DFT results

WC predicts that ordered CaS0.5Se0.5 (P4/mmm, tetragonal) has a computed smallest direct gap of 2.088 eV. r2SCAN predicts that Ti2IrZn (P4/mmm) has a states at Fermi level with spin-orbit coupling of 0.75 per eV per atom and a cohesive energy with spin-orbit coupling of 4.87 eV/atom. PBEsol predicts that BaSnSb2O8 (P-3m1, trigonal) has a bulk modulus of 60 GPa. r2SCAN+rVV10 gives TaBS (P-3m1) a states at the Fermi level of 0.16 per eV per atom. HSE06 gives Na_{i} in non-crystalline O60La20Al20 (remark: this method failed its lab check; a learned potential made the glass) a standard deviation over sites of the transition level above valence band (+1/0) of 0.20 eV. r2SCAN+rVV10 gives P4/mbm Mo3B2(100) on 6H SiC(10-10) (remark: this method failed a lab check: work of separation) a work of separation of 3.92 J/m². r2SCAN+rVV10 gives the interface between chromium(110) and Mo-ended molybdenum monocarbide (0001) a work of separation of 4.61 J/m², a work of adhesion (at most twice the metal's surface energy) of 4.61 J/m², a contact angle of 62 degrees and a spacing of 2.33 Å. r2SCAN predicts that SrZnAl3 (I-4m2, tetragonal) has a unscreened plasma energy of free electrons of 4.59 eV, a least unscreened plasma energy over polarisations of 2.98 eV, a lowest plasmon of 12.56 eV, a sunlight absorbed by an opaque piece of 41 %, a daylight through a 10 nm film of 17 % and a width of hyperbolic range of 0.00 eV. r2SCAN predicts that Mg8CuAu2 (Immm, orthorhombic) has a colour CIELAB (L*) of 88, a colour CIELAB (a*) of -2, a colour CIELAB (b*) of -2 and a colour CIELAB (C*) of 3. EAM (force field) predicts that the (010) surface of TaMo (C2/m) (9.0 Å film) has a surface energy of 2.15 J/m2. PBEsol predicts that Mg2WRh3 (P4/mmm, tetragonal) has a lowest optical phonon at the zone centre (negative if imaginary) of 92.41 cm⁻¹. r2SCAN predicts that Y2NiAlSi (Imm2) has a width of hyperbolic range of 0.00 eV and a mean interband ε2 from 800 to 2500 nm of 38. r2SCAN+rVV10 shifted to the HSE06 gap gives ordered SnSe0.5S1.5 (Cm, monoclinic) a refractive index at 589 nm (nearly perpendicular to the bc plane) of 3.00, a refractive index at 589 nm (at 9° from c) of 3.06 and a refractive index at 589 nm (along b) of 3.08. r2SCAN+rVV10 gives Mn3SbTe3 (P63/m, hexagonal) an energy of formation of -0.36 eV/atom. HSE06 predicts that Mn3Ge (Pm-3n, cubic) (at the lattice parameters of Mo3Ge) has an elastic constant C44 of 46.74 GPa, a largest spin moment on one atom of 3.947 μB, a Poisson's ratio (Hill average) of 0.250, a longitudinal speed of sound in a polycrystal of 5.355 km/s, a transverse speed of sound in a polycrystal of 3.091 km/s and an elastic Debye temperature of 416.1 K. Experimentally, unstrained Mn3Ge (hexagonal, P63/mmc) has an ordered moment of 2 μB (for Mn, neutron diffraction). r2SCAN gives Hf2Co2Al (Cmmm, orthorhombic) a mean Bader charge (Hf) of 1.37 e, a mean Bader charge (Co) of -1.75 e and a mean Bader charge (Al) of 0.76 e.